First-principles data

Formula & Symmetry & Theory & Result \\
\hline
FeRhPtAl & Pmmm & MACE-MPA-0 (machine-learned potential) & volume of the unit cell (Z = 1) 56.18 Å³ \\
Ta₇Ir & Im3̄m & DFT-HSE06 & volume of the unit cell 276.8 Å³; number of formula units Z 2 \\
Zn₄Se₂STe & I4̄2m & r2SCAN+D4 & volume of the unit cell 367.2 Å³; number of formula units Z 2 \\
MnCo₄Ga₂Al & P4/mmm & DFT-r2SCAN & volume of the unit cell (Z = 1) 93.12 Å³ \\
Al₄VO₇ & Cmcm & r2SCAN+U & volume of the unit cell (48 atoms) 549.6 Å³ \\
WSiGe & P3₂12 & MACE-MPA-0 (machine-learned potential) & volume of the unit cell (9 atoms) 127.7 Å³ \\
LaAu₃In₇ & R3̄c & DFT-r2SCAN & volume of the unit cell (hexagonal axes) 1542 Å³; number of atoms in the cell 66 \\
Li₃FeN₂ & Ibam & PET-OMat-S (machine-learned potential) & volume of the unit cell 217.4 Å³; number of formula units Z 4; volume per atom 9.058 Å³ \\
BaCu₁₀MnSb₄S₁₃ & Fmm2 & DFT-HSE06 & volume of the unit cell 2417 Å³; number of atoms in the cell 116 \\
Cd₄ZnSe₅ & I4̄m2 & rSCAN & volume of the unit cell 550.8 Å³; number of formula units Z 2 \\
GaO & Imm2 & DFT-r2SCAN & volume of the unit cell (Z = 4) 122.3 Å³; volume per atom 15.29 Å³ \\
CsTl₂LaF₆ & P3̄m1 & DFT-HSE06 & volume of the unit cell 219.4 Å³; number of atoms in the cell 10 \\